Simulation summary

Formula, Space group, Method, Result
LuOTe, "I4/mmm, tetragonal", PBE, volume of the conventional unit cell (Z = 4) 259.7 Å³
NbOs3, "Pm-3m, cubic", r2SCAN, unit cell volume 59.60 Å³; number of atoms in the cell 4
ordered ZnS0.75Se0.25, "P3m1, trigonal", r2SCAN+SOC, unit cell volume 162.8 Å³; number of atoms in the cell 8; volume per atom 20.35 Å³
RuCuGa4, "Pmmm, orthorhombic", MACE-MPA-0 (machine-learned potential), cell volume 96.02 Å³; number of atoms in the cell 6; volume per atom 16.00 Å³
Rb2HgTe, "Fm-3m, cubic", PBEsol, volume of the conventional unit cell (16 atoms) 609.4 Å³
HfZr3Nb2N6, "P3m1, trigonal", PET-OMat-S (machine-learned potential), cell volume V 140.2 Å³; number of atoms in the cell 12
Ti2NbBi, "P42/mmc, tetragonal", PBEsol, cell volume 146.1 Å³; number of formula units Z 2
CaW2O6, Pnma, r2SCANh, cell volume V (36 atoms) 445.3 Å³